DFT (r2SCAN) gives Ca₂Pd₄InAs₃ (P4̄m2) an In NQCC (absolute value) of 204 MHz and a highest In NQR frequency of 34.0 MHz.
DFT (r2SCAN) predicts that Ni₅Rh₂Ir (I4/mmm) has a bulk modulus of 231 GPa.
r2SCAN + SOC predicts that DyBi₂O₄Cl (P4/mmm) has a Seebeck coefficient S of the undoped material at 900 K of -616 μV K⁻¹.
r2SCAN+U with independent particles and r2SCAN+U's gap gives MgVO₃ (Cmcm) a polarization anisotropy of the absorption onset of 0.13 eV, a high-frequency dielectric constant ε_∞ in the independent-particle approximation of 3.59, an absorption coefficient at 589 nm of 0.00 per μm and a theoretical maximum solar cell efficiency for a film 30 nm thick of 2.39 %.